ScYN2 in P3m1; PET-MAD-S 1.6 (machine-learned potential); cell volume 155.9 Å³; number of formula units Z 3; volume per atom 12.99 Å³
Mg2PbSnTe4 in P2/m; r²SCAN; conventional cell volume (Z = 1) 240.8 Å³; volume per atom 30.10 Å³
SnGeTe₂ in Cm; PET-OMat-S (machine-learned potential); unit-cell volume (8 atoms) 246.8 Å³
BiCuO₂ in P4mm; PBE+D3(BJ); unit-cell volume (4 atoms) 56.51 Å³
Ta₂Ti in Fd3̄m; AM05 (remark: doubtful); unit cell volume 440.7 Å³; number of formula units Z 8; volume per atom 18.36 Å³
rock-salt CoO; vdW-DF3-opt2; volume of the conventional unit cell (Z = 4) 71.76 Å³; volume per atom 8.970 Å³
Pb₃PtSeTe₃ in R3m; r²SCAN; volume of the conventional unit cell (hexagonal axes, Z = 3) 710.8 Å³
TaNb₃ in Fmmm; SG4; cell volume V (32 atoms) 562.3 Å³
ThCaP₂ in R3̄m; r²SCAN+rVV10; unit-cell volume (hexagonal axes) 305.5 Å³; number of formula units Z 3
GaSc₂N₃ in P3̄m1; PET-OMat-S+D3(BJ) (machine-learned potential); unit cell volume (6 atoms) 64.03 Å³
Sr2CuRuO6 in P21/m; r²SCAN; cell volume V 237.2 Å³; number of formula units Z 2
Mn2AsP in Pmma; r²SCAN; unit cell volume 128.9 Å³; number of formula units Z 2
Y₂Gd₂O₄TeF₂ in I4/mmm; HSE; unit cell volume 357.1 Å³; number of formula units Z 2
K₂BrCl in P4/mmm; r²SCAN+D4; conventional cell volume 115.1 Å³; number of atoms in the cell 4
PbZnSc₂ in P4/mmm; GGA-PBEsol; unit cell volume 82.04 Å³; number of atoms in the cell 4
AlFe₂Mn in F4̄3m; SevenNet-0 (machine-learned potential) (remark: not the ground state); cell volume V (Z = 4) 197.5 Å³; volume per atom 12.34 Å³